We ran PET-OMAD-S+D3(BJ) (machine-learned potential) on a 2D form of In<sub>2</sub>SeS (bilayer, parallel stacking, S over In) and found that its binding energy of the two layers is 0.467 J/m². We ran r²SCAN+D3(BJ) on a 2D form of MgSnSi<sub>2</sub>O<sub>6</sub> (bilayer, parallel stacking, Sn over Si) and found that its binding energy of the two layers is 0.203 J/m². When a 2D form of HfSSe (180°-twisted bilayer, Se-on-Hf stacking) is calculated with rev-vdW-DF2, the binding energy of the two layers is 0.272 J/m².